Computed values

compound & symmetry & system & theory & result \\
\hline
LaB$_2$O$_4$Cl & P$\bar{1}$ & - & r2SCAN & static ε$_r$ 10.1 \\
TbB$_3$O$_6$ & Pbcn & temperature: 600 K & r2SCAN & 3rd-order/2nd-order force ratio in percent for thermal displacements with classical statistics 17; percentage contribution of four-phonon processes to the scattering of heat-carrying phonons 14; percentage contribution of tunneling to thermal conductivity 23 \\